Computed values

We ran DFT (r2SCAN) on LaWN3 (space group R3c) and found that its high-frequency dielectric constant ε∞ (r2SCAN) is 11.76. We ran DFT (r2SCAN) on RbNaMgBr3Cl (space group Pmc21) and found that its high-frequency dielectric constant ε∞ (r2SCAN) is 2.83. When AgVO3 (space group Fmmm) is calculated with DFT (r2SCAN), the high-frequency dielectric constant ε∞ (r2SCAN) is 4.76. When LaSbS3 (space group P21/c) is calculated with DFT (r2SCAN), the high-frequency dielectric constant ε∞ (r2SCAN) is 6.31. When CaHgO2 (space group C2/m) is calculated with DFT (r2SCAN), the high-frequency dielectric constant ε∞ (r2SCAN) is 4.03. When BaMg2(AsO4)2 (space group R-3) is calculated with DFT (r2SCAN), the high-frequency dielectric constant ε∞ (r2SCAN) is 2.99. Experiment gives GaN (wurtzite, P63mc) an electronic permittivity of 5.4. When rock-salt GaN (space group Fm-3m) is calculated with DFT (r2SCAN), the high-frequency dielectric constant ε∞ (r2SCAN) is 7.30. When MgC20N2F28 (space group P-1) is calculated with DFT (r2SCAN), the high-frequency dielectric constant ε∞ (r2SCAN) is 2.25. We ran DFT (r2SCAN) on SiOSe (space group I212121) and found that its high-frequency dielectric constant ε∞ (r2SCAN) is 3.87. When Ag3SbSe2S2 (space group C2) is calculated with DFT (r2SCAN), the high-frequency dielectric constant ε∞ (r2SCAN) is 9.78. We ran DFT (r2SCAN) on Al3O4(OH) (space group P1) and found that its high-frequency dielectric constant ε∞ (r2SCAN) is 2.96. When Ba(BrO3)2·H2O (space group Cc) is calculated with DFT (r2SCAN), the high-frequency dielectric constant ε∞ (r2SCAN) is 2.92. When MgBe4TeSe4 (space group I-4) is calculated with DFT (r2SCAN), the high-frequency dielectric constant ε∞ (r2SCAN) is 5.60. When FeSeS (space group Pmn21) is calculated with DFT (r2SCAN), the high-frequency dielectric constant ε∞ (r2SCAN) is 16.87. When ordered In0.75Al0.25As (space group P-43m) is calculated with DFT (r2SCAN), the high-frequency dielectric constant ε∞ (r2SCAN) is 10.96. When Sc10TaNb9O40 (space group P2) is calculated with DFT (r2SCAN), the high-frequency dielectric constant ε∞ (r2SCAN) is 4.95. When NdPO4 (space group P21/c) is calculated with DFT (r2SCAN), the high-frequency dielectric constant ε∞ (r2SCAN) is 3.31.